Computed values

crystal & space group & theory & plasma frequency [eV] & rms Fermi velocity [×10⁵ m/s] & resistivity times mean free path [×10⁻¹⁶ Ω m²] & lowest plasma frequency [eV] & highest plasma frequency [eV] & resistivity times mean free path along best axis [×10⁻¹⁶ Ω m²] \\
\hline
CsRb2HfBr8 & P2/m & r²SCAN+rVV10 & 1.98 & 10.5 & 132 & 0.01 & 3.43 & 43.8 \\
Ca2Pd3As3 & Immm & r²SCAN & 3.10 & 4.64 & 26.3 & 2.03 & 3.70 & 18.7 \\